DFT results

Task: estimate the PBE0 result for a vacancy of N next to a vacancy of Si in Si2N2O [Cmc21] (remark: v_N–v_Si(-2) can rearrange into a lower defect; v_N–v_Si(-3) can rearrange into a lower defect; v_N–v_Si(-3) may not be converged; v_N–v_Si can rearrange into a lower defect).
Answer: charge-state transition level (2-/3-) referenced to the VBM 3.96 eV